formula & space group & theory & result \\
\hline
monoclinic Al$_4$TiO$_8$ & C2/m, no. 12 & hybrid DFT (HSE06) & cell volume 263.4 Å³; number of formula units Z 2 \\
tetragonal La$_2$Bi & I4/mmm, no. 139 & PET-OMAD-S (machine-learned potential) & cell volume 396.8 Å³; number of atoms in the cell 12 \\
hexagonal NdCuSi & P6$_3$/mmc, no. 194 & DFT (r2SCAN) & cell volume (Z = 2) 121.7 Å³ \\
hexagonal Hf$_2$InN & P6$_3$/mmc, no. 194 & PET-MAD-S 1.6 (machine-learned potential) & cell volume (Z = 2) 134.9 Å³; volume per atom 16.86 Å³ \\
rhombohedral RbLiLu$_2$O$_4$ & R3m, no. 160 & r²SCANh & cell volume (hexagonal axes) 344.4 Å³; number of atoms in the cell 24; volume per atom 14.35 Å³ \\
cubic strontium titanate & - & DFT-PBE & cell volume 61.56 Å³; number of formula units Z 1 \\
monoclinic WMo$_2$STe$_4$Se & Cm, no. 8 & r²SCAN+rVV10 & cell volume (18 atoms) 434.3 Å³ \\
LaScGe3 & P63/mmc & DFT (r2SCAN) & cell volume 222.8 Å³; number of atoms in the cell 10 \\